DFT results

Formula  Space group  System  Theory  Remark  Result
Hg2NpO4  C2/c  -  r²SCAN+rVV10  -  exfoliation energy (E<sub>exf</sub>) 33.18 meV Å⁻²
Pb<sub>3</sub>BiRu<sub>4</sub>O<sub>13</sub>  #8  -  r²SCAN  -  formation energy -1.24 eV/atom
C<sub>24</sub>H<sub>32</sub>N<sub>2</sub>O<sub>4</sub>  #2  -  r²SCAN+rVV10  -  ΔE<sub>hull</sub> 179 meV/atom; E<sub>coh</sub> per atom 4.70 eV/atom; ρ 1.36 g/cm³
anatase TiO<sub>2</sub>  -  Ta<sub>Ti</sub>, at the allowed chemical potentials that minimize its formation energy  r²SCAN with HSE06 band edges  further charges may be stable  charge-state +1 formation energy (E<sub>F</sub> at the VB maximum) -3.42 eV
Rb<sub>2</sub>ThAu<sub>6</sub>  #189  -  HSE06  -  calculated electronic band gap 0.74 eV
CaPt5Ge2  Immm  -  r²SCAN  -  width of the photon-energy range with hyperbolic dispersion 0.00 eV; average interband ε₂ between 800 and 2500 nm 36
MgRuGa  #107  -  r²SCAN  -  Ru 4d projected DOS at the Fermi level (states/eV per Ru atom) 0.61; Ga 4s projected DOS at the Fermi level (states/eV per Ga atom) 0.073; Ga 4p projected DOS at the Fermi level (states/eV per Ga atom) 0.35
β-Ga<sub>2</sub>O<sub>3</sub>  #12  Mo<sub>Ga</sub>, 4i position, fractional coordinates 0.09, 0, 0.29  HSE06  further charges may be stable  free-to-bound emission linewidth at 300 K (electron capture in charge state +3) 0.77 eV
Ni<sub>2</sub>IrCu  #65  -  r²SCAN + spin-orbit coupling  -  net spin magnetization 0.32 T
PdSe<sub>2</sub>  #14  T = 600 K  r²SCAN+rVV10  -  lattice thermal conductivity κ<sub>L</sub> 4.9 W m-1 K-1; κ<sub>lat</sub> without phonon-isotope scattering 5.0 W m-1 K-1; polycrystalline lattice thermal conductivity (100 nm grain size) 3.5 W m-1 K-1; phononic thermal diffusivity 2.6 mm²/s; volumetric specific heat at constant volume 1.86 MJ/(m³ K); C<sub>v</sub>-weighted anharmonic phonon linewidth as % of frequency 2.0
Ca<sub>2</sub>LaSe<sub>3</sub>  #71  -  PET-OMAD-S (machine-learned potential)  -  softest optical mode frequency at q = 0 (negative if unstable) 74.48 cm-1
Fm-3m Al(111) on R-3m As(0001)  -  -  r²SCAN+rVV10  -  work of separation W<sub>sep</sub> 0.672 J m-2; closest atomic contact across the interface 2.65 Å; contact potential difference (CPD) -0.293 eV